First-principles data

| Crystal | Space group | Theory | Gap slope with pressure [meV/GPa] | Computed gap slope with log volume [eV] | Computed least direct gap slope with log volume [eV] | Hydrostatic bulk modulus [GPa] |
|---|---|---|---|---|---|---|
| cubic Na<sub>6</sub>CdBr<sub>6</sub>Cl<sub>2</sub> | Fm-3m | r2SCAN+rVV10 | -16.0 | 0.35 | 0.35 | 22.1 |
| rhombohedral C<sub>6</sub>H<sub>14</sub>Cl<sub>6</sub>N<sub>2</sub>Pt | R-3m | r2SCAN+rVV10 | -22.5 | 0.47 | 0.47 | 20.8 |